Crystal, Space group, Case, Functional, BEEF-vdW formation energy [eV/atom], σ(ΔEf) over the BEEF-vdW ensemble [eV/atom], Spread in the energy relative to the mixture of competing phases [meV/atom], Proportion of ensemble members predicting it to be more stable than the competing-phase mixture [%]
CeFeCo, Imma, compare: mixture, BEEF-vdW, -0.145, 0.039, 30, 94